Calculated properties

Within DFT-r2SCAN, In3Ga8 (space group Immm) is found to have a unit cell volume (22 atoms) of 470.4 Å³.
Within r²SCAN+U, InFe₁₅GdSi₁₅O₄₈ (space group P1, No. 1) is found to have a unit cell volume of 900.0 Å³, a number of atoms in the cell of 80 and a volume per atom of 11.25 Å³.
Hf₃Sb₂ (space group R-3m, No. 166) was studied in DFT-PBEsol, where its unit cell volume (hexagonal axes) equals 697.8 Å³ and its number of atoms in the cell equals 30.
PbO (lead monoxide) (space group Aem2, No. 39) was studied in optB86b-vdW, where its unit cell volume (Z = 4) equals 151.8 Å³ and its volume per atom equals 18.97 Å³.
MnFePd (space group I4mm) was studied in MACE-MPA-0 (machine-learned potential) (remark: doubtful: it relaxed to a cell whose proportions differ from the given one's by over 8%), where its unit cell volume equals 82.64 Å³, its number of atoms in the cell equals 6 and its volume per atom equals 13.77 Å³.
Within DFT (LDA), AlZnNi₃Ca (space group P2/m, No. 10) is found to have a unit cell volume (6 atoms) of 83.69 Å³.
Mo₂S₃Se (space group P3m1, No. 156) was studied in PBE+D3(BJ), where its unit cell volume equals 107.0 Å³ and its number of formula units Z equals 1.
Sn₃Mn₁₃ (space group Pm-3m, No. 221) was studied in DFT-PBEsol (remark: doubtful), where its unit cell volume equals 203.3 Å³, its number of atoms in the cell equals 16 and its volume per atom equals 12.71 Å³.
W₂Ta (space group P-3m1, No. 164) was studied in PET-MAD-S 1.6 (machine-learned potential), where its unit cell volume (3 atoms) equals 49.63 Å³ and its volume per atom equals 16.54 Å³.
Within MACE-MPA-0 (machine-learned potential), Cu2NiSn (space group Pmn21) is found to have a unit cell volume of 110.6 Å³ and a number of atoms in the cell of 8.
Within DFT-r2SCAN, W6Fe7 (space group R-3m) is found to have a unit cell volume (hexagonal axes) of 516.4 Å³ and a number of atoms in the cell of 39.
2H-tungsten diselenide (space group P6₃/mmc, No. 194) was studied in DFT (LDA), where its unit cell volume equals 116.8 Å³ and its number of formula units Z equals 2.
Within DFT-PBEsol, RuZrLiSb (space group F-43m, No. 216) is found to have a unit cell volume of 259.7 Å³ and a number of atoms in the cell of 16.
Within r²SCAN+U, Ni₃ZnNa₂O₈ (space group C2/m, No. 12) is found to have a unit cell volume of 309.1 Å³ and a number of formula units Z of 2.
Ag2ClBr (space group P4/mmm) was studied in PET-MAD-S 1.6 (machine-learned potential), where its unit cell volume (4 atoms) equals 86.01 Å³.
CoCa₄ (space group Pm-3m, No. 221) was studied in SCAN+rVV10, where its unit cell volume (5 atoms) equals 168.0 Å³.